Simulation summary

Crystal & Symmetry & Case & Theory & Remark & net magnetic moment μ [Bohr magnetons per atom] \\
\hline
KO₅PdRbTe & C2/m & - & r2SCAN & - & 0.00 \\
FeIrNbNi & Pmmm & - & LDA & - & 0.39 \\
La₂Mg₃N₄ & C2/m & - & r2SCAN & - & 0.00 \\
Fe₂MnPt₅ & Cmmm & - & r2SCAN & - & 0.00 \\
BaCl2 & R-3m & - & r2SCAN+rVV10 & - & 0.00 \\
Na2Zn2O3 & P43212 & - & r2SCAN & - & 0.00 \\
CaHoV2O6 & P21 & - & r2SCAN+U & 4f moments left out; the magnetic order is undecided & 0.30 \\
Co₅Ga₆Ni & - & thin (010)-oriented layer, t_film ≈ 12 Å, surface ∥ parent {110}_cubic & mBEEF & - & 0.42 \\
Ir₃La₂MnP₄ & P4̄m2 & - & r2SCAN & - & 0.00 \\
Nb9VO25 & I-4 & - & r2SCAN & - & 0.00 \\
B₅CSm & P4mm & (001)-plane biaxial strain: +0.5% & PBEsol & - & 0.85 \\
CuO₆V₂ & P1̄ & -1% [001] uniaxial strain & rev-vdW-DF2+U & - & 0.11 \\
CsCeSnS4 & P21/m & - & r2SCAN+rVV10 & - & 0.00 \\
Pb₇Sn₈Te₁₆Zr & C2/m & - & r2SCAN+rVV10 & the magnetic order is undecided & 0.00 \\
Ba₅Co₅O₁₄ & C2 & - & r2SCAN+U & - & 0.38 \\
Pd3Cu3Sn2 & P-6m2 & - & r2SCAN & - & 0.00 \\